Computed values

| compound | symmetry | method | remark | result |
|---|---|---|---|---|
| Li₂BeCl₄ | I4̄, no. 82 | DFT-PBE | - | total magnetic moment 0.00 μB/formula unit |
| Ta₃Te₂Se₄ | P3m1, no. 156 | r2SCAN+rVV10 | - | total spin moment 0.00 μB/formula unit |
| MnSb₂Se₅ | Cc, no. 9 | r2SCAN+rVV10 | - | magnetic moment 3.08 μB/formula unit |
| TiCo7 | Fm-3m | DFT-r2SCAN | doubtful | total spin moment 10.44 μB per formula unit |
| TaRuBi | F-43m | r2SCAN+rVV10 | - | magnetic moment 0.00 μB per formula unit |
| La₂Sb | I4/mmm, no. 139 | r2SCAN+rVV10 | - | total spin moment 0.82 μB/formula unit |
| ScTi₂CrO₆ | R3, no. 146 | DFT-r2SCAN | doubtful; another spin order may be lower | magnetic moment per formula unit 1.0 μB |
| Mn₂FeF₆ | C2/m, no. 12 | DFT-PBE | - | total magnetic moment 6.00 μB per formula unit |